Simulation summary

UTl$_{2}$LiS$_{4}$ (space group P2/m, no. 10) by DFT-r2SCAN → electron density-of-states effective mass 7.1 mₑ, effective density of states in the conduction band at room temperature 4.8e+20 per cm³, gap to the next-higher conduction band in the same spin channel 0.00 eV, valence-band hole effective mass 5.6 mₑ, hole density-of-states effective mass 5.1 mₑ, valence-band effective DOS at room temperature 2.9e+20 per cm³
AmCs$_{3}$Sb$_{2}$O$_{6}$ (space group P$\bar{3}$m1, no. 164) by DFT-r2SCAN → electron density-of-states effective mass 2.3 mₑ, effective density of states in the conduction band at room temperature 8.8e+19 per cm³, gap to the next-higher conduction band in the same spin channel 1.20 eV, spin splitting between the conduction band edges 1.28 eV, valence-band hole effective mass 12 mₑ, hole density-of-states effective mass 10 mₑ
C$_{12}$H$_{12}$Br$_{2}$N$_{8}$ (space group C2/c, no. 15) by r²SCAN+rVV10 → electron density-of-states effective mass 9.5 mₑ, effective density of states in the conduction band at room temperature 7.4e+20 per cm³, energy difference between the first and second conduction bands 0.00 eV, valence-band hole effective mass 2.4 mₑ, hole density-of-states effective mass 2.3 mₑ, valence-band effective DOS at room temperature 8.7e+19 per cm³
RbK2Pb2F7 (space group C2/m) by DFT-r2SCAN → electron density-of-states effective mass 0.80 mₑ, effective density of states in the conduction band at room temperature 1.8e+19 per cm³, energy difference between the first and second conduction bands 0.85 eV, valence-band hole effective mass 2.5 mₑ, hole density-of-states effective mass 2.4 mₑ, valence-band effective DOS at room temperature 9.1e+19 per cm³
InLaBaS$_{4}$ (space group P2$_{1}$/m, no. 11) by r²SCAN+rVV10 → electron density-of-states effective mass 0.59 mₑ, effective density of states in the conduction band at room temperature 1.1e+19 per cm³, energy difference between the first and second conduction bands 0.98 eV, valence-band hole effective mass 0.79 mₑ, hole density-of-states effective mass 1.6 mₑ, valence-band effective DOS at room temperature 5.1e+19 per cm³
Ra2PdH6 (space group Cmce) by DFT-r2SCAN → electron density-of-states effective mass 1.1 mₑ, effective density of states in the conduction band at room temperature 3.1e+19 per cm³, energy difference between the first and second conduction bands 0.00 eV, valence-band hole effective mass 0.95 mₑ, hole density-of-states effective mass 10 mₑ, valence-band effective DOS at room temperature 8.2e+20 per cm³
RhHg$_{2}$F$_{8}$ (space group P$\bar{1}$, no. 2) by DFT-r2SCAN → electron density-of-states effective mass 9.8 mₑ, effective density of states in the conduction band at room temperature 7.7e+20 per cm³, gap to the next-higher conduction band in the same spin channel 1.28 eV, spin splitting between the conduction band edges 1.35 eV, valence-band hole effective mass 47 mₑ, hole density-of-states effective mass 20 mₑ
MnRb$_{2}$Cl$_{4}$F$_{2}$ (space group I4/mmm, no. 139) by r²SCAN+U+rVV10 → electron density-of-states effective mass 6.8 mₑ, effective density of states in the conduction band at room temperature 4.4e+20 per cm³, gap to the next-higher conduction band in the same spin channel 0.76 eV, valence-band hole effective mass 1.4 mₑ, hole density-of-states effective mass 2.9 mₑ, valence-band effective DOS at room temperature 1.2e+20 per cm³